Calculated properties

crystal  symmetry  functional  result
MgHfBi  No. 69  r2SCAN meta-GGA  cell volume V 577.8 Å³; number of atoms in the cell 24
LiLuPtSn  No. 216  MACE-MPA-0 (machine-learned potential)  unit cell volume (16 atoms) 291.7 Å³
Pd₁₆BBi₇  No. 1  r2SCAN meta-GGA  conventional cell volume 440.2 Å³; number of formula units Z 1
TiVC₂  No. 166  r2SCAN meta-GGA  cell volume (hexagonal axes, Z = 3) 113.6 Å³
SrCa₈Ag₂  No. 12  r2SCAN meta-GGA  conventional cell volume (22 atoms) 848.1 Å³
AgCuIn₂Te₂S₂  No. 42  N12  unit cell volume 854.3 Å³; number of formula units Z 4
C9Cl5N  P-1  r2SCAN+D3(BJ)  conventional cell volume (30 atoms) 515.3 Å³; volume per atom 17.18 Å³
Ag₉InSnBi  No. 38  DFT (PBEsol)  volume of the unit cell (Z = 2) 444.8 Å³; volume per atom 18.54 Å³
Rh3Mg2In  P4/mmm  DFT (PBEsol)  unit cell volume 91.08 Å³; number of formula units Z 1
Mg2Cd2ZnS5  P1  HSE06 hybrid DFT  unit cell volume 231.4 Å³; number of formula units Z 1
Cs₃AgCl₄  No. 221  DFT (PBEsol)  unit cell volume 289.9 Å³; number of atoms in the cell 8
Ba2CoCuN  P4/mmm  DFT (PBEsol)  unit cell volume (5 atoms) 109.8 Å³
CsMgAgSe₂  No. 67  DFT-LDA  conventional cell volume 561.0 Å³; number of atoms in the cell 20; volume per atom 28.05 Å³
EuCu₆Al₆  No. 12  PBE+U  volume of the conventional unit cell (26 atoms) 392.3 Å³; volume per atom 15.09 Å³
Mo₄MgGeC₂  No. 187  r2SCAN+SOC  unit cell volume 110.7 Å³; number of formula units Z 1; volume per atom 13.84 Å³
Li₂Cd₂In  No. 166  r2SCAN meta-GGA  volume of the unit cell (hexagonal axes, Z = 3) 294.1 Å³; volume per atom 19.61 Å³
CoRhIr₂  No. 8  r2SCAN meta-GGA  unit cell volume (Z = 2) 107.1 Å³; volume per atom 13.39 Å³
WMoGeSi₃  No. 38  DFT (PBEsol)  conventional cell volume 164.7 Å³; number of formula units Z 2
cubic ZnS  -  PET-OMat-S (machine-learned potential)  volume of the unit cell 161.7 Å³; number of atoms in the cell 8; volume per atom 20.21 Å³
ThGa₂  No. 191  r2SCAN meta-GGA  unit cell volume 66.57 Å³; number of formula units Z 1; volume per atom 22.19 Å³
MgLaNi₂Sn₂  No. 164  DFT (PBEsol)  cell volume 120.2 Å³; number of atoms in the cell 6
Sn₂HfZrO₆  No. 123  DFT (PBEsol)  unit cell volume 139.5 Å³; number of formula units Z 1
Pb₄Se₂STe  No. 8  HISS+SOC  conventional cell volume 480.4 Å³; number of atoms in the cell 16
Mg₂Cu₃Si  No. 166  PET-OMat-S (machine-learned potential)  conventional cell volume (hexagonal axes) 258.4 Å³; number of formula units Z 3; volume per atom 14.35 Å³
Sn₂CSi  No. 187  HSE06 hybrid DFT  unit cell volume (Z = 2) 170.8 Å³
LaZnGa₂  No. 123  mBEEF  unit cell volume 86.78 Å³; number of atoms in the cell 4; volume per atom 21.70 Å³
TiMo2N3  P-3m1  DFT (PBE)  cell volume V 59.64 Å³; number of atoms in the cell 6
ordered Mg₀.₂₅Cd₀.₇₅Te  No. 7  DFT (PBEsol)  conventional cell volume 545.7 Å³; number of atoms in the cell 16
SrNi₂As₂  No. 139  r2SCAN meta-GGA  volume of the unit cell (10 atoms) 182.6 Å³; volume per atom 18.26 Å³
Zr2IrNi3  R-3m  PET-OMat-S (machine-learned potential)  unit cell volume (hexagonal axes, 18 atoms) 265.1 Å³
Au₃La  No. 225  WC  unit cell volume 347.5 Å³; number of atoms in the cell 16
fcc In  -  DFT (PBEsol)  unit cell volume 101.7 Å³; number of atoms in the cell 4